Computed values

AgCuHgGeSe₄ (No. 82) / optB86b-vdW (remark: doubtful: it includes the strain energy of another functional's geometry) / formation energy -0.17 eV per atom
Cu₃In₂Bi (No. 38) / WC (remark: doubtful: it includes the strain energy of another functional's geometry) / formation energy 0.17 eV per atom
Gd₇Cu₁₆ZnO₃₂ (No. 1) / HSE06 hybrid DFT / formation energy -1.53 eV per atom
C₁₀H₂₀N₂O₂ (No. 2) / r2SCAN+rVV10 / formation energy -0.30 eV per atom
Yb2Fe2O7 (Fd-3m) / r2SCAN+U / formation energy -2.39 eV per atom
Pt2SeS (Fmmm) / optB88-vdW / formation energy -0.32 eV per atom
Fe₅Co₃ (No. 12) / r2SCAN meta-GGA / formation energy -0.15 eV per atom
Pb₂CdSnTe₄ (No. 160) / HSE06 hybrid DFT / formation energy -0.40 eV per atom
MoReSe₄ (No. 11) / r2SCAN+D3(BJ) / formation energy -0.49 eV per atom
weberite-type Na₂NiGaF₇ / r2SCAN+U / formation energy -2.82 eV per atom
Rb₂Na₂HgP₂ (No. 166) / r2SCAN meta-GGA / formation energy -0.42 eV per atom
Hf3ZrN2 (Amm2) / HSE06 hybrid DFT / formation energy -1.30 eV per atom
Ni3CuAl2 (P3m1) / DFT-LDA / formation energy -0.20 eV per atom
LaRhGe (No. 12) / DFT (PBEsol) / formation energy -0.87 eV per atom
Ba₂Fe₆O₁₁ (No. 58) / r2SCAN meta-GGA / formation energy -2.04 eV per atom
Na₂Ca₃PaS₆ (No. 12) / r2SCAN meta-GGA / formation energy -2.10 eV per atom
ZnCdSn₂O₆ (No. 146) / MACE-MPA-0 (machine-learned potential) / formation energy -1.61 eV per atom
RbCuHfTe₂S (No. 63) / r2SCAN+rVV10 / formation energy -1.07 eV per atom
rutile MnF₂ / HSE06 hybrid DFT / formation energy -2.92 eV per atom; vs observed: formation enthalpy = -190 kcal/mol (298 K)
PdNiSb (No. 216) / DFT-LDA / formation energy -0.23 eV per atom
Ca₂Ta₂O₇ (No. 12) / r2SCAN meta-GGA / formation energy -3.27 eV per atom
LiN₃ (No. 166) / RPA@r2SCAN / formation energy 0.01 eV per atom; vs observed: LiN3 (C2/m): formation enthalpy = 10.8 kJ/mol (298 K)
Fe₂VBr₈ (No. 12) / r2SCAN+U+rVV10 / formation energy -0.78 eV per atom
alpha-As / r2SCAN+rVV10 / formation energy 0.00 eV per atom; vs observed: As (yellow): formation enthalpy = 3.53 kcal/mol (298 K, relative to gray As)